Simulation summary

Formula, Symmetry, Method, Width of hyperbolic range [eV], Mean interband ε2 from 800 to 2500 nm
Sr₂PdZn₃, Pmm2, r²SCAN, 0.00, 26
Mg₁₄ZnBi, Amm2, r²SCAN, 0.00, 85
BaCa2Au3, Cmmm, r²SCAN, 0.00, 18
Ca2IrBiN, P4/mmm, r²SCAN, 0.00, 18
Mg₄PdGa, I422, r²SCAN, 0.00, 62
V₂Ru₃Rh₃, Pmmm, r²SCAN, 0.00, 65
Y₂PS, P4/mmm, r²SCAN, 0.00, 3.3
VCo2Al3, P4/mmm, r²SCAN, 0.00, 31
La₂PdPt₄Sn₃, P4̄m2, r²SCAN, 0.00, 29
MgAg4Al2, R-3m, r²SCAN, 0.00, 37
Zr₈C₃As₂N₃, P3̄m1, r²SCAN, 0.00, 39
SrIrGe₂Si, I4mm, r²SCAN, 0.00, 37
Ir₅In₇, I4mm, r²SCAN, 0.00, 40
Ba2Ag3Au4In, P-4m2, r²SCAN, 0.00, 30
Ba2AuIn5, Cmcm, r²SCAN, 0.00, 40
MgPt, P4/mmm, r²SCAN, 0.00, 16
YSc₅Pd₆, Cmmm, r²SCAN, 0.00, 11
Sr₃Rh₂Ge₇, Cmmm, r²SCAN, 0.00, 40
ordered Ba₀.₂Ca₀.₈Zn, P4/mmm, r²SCAN, 0.00, 27
HfNiZn₂, Cmcm, r²SCAN, 0.00, 37
Sc₂FeAu, P4/mmm, r²SCAN, 0.00, 14
V2FePd, P4/mmm, r²SCAN, 0.00, 60
TaNbSe4, P-6m2, r2SCAN+rVV10, 0.02, 2.3
Sc₄Rh₂PtZn, R3̄m, r²SCAN, 0.00, 43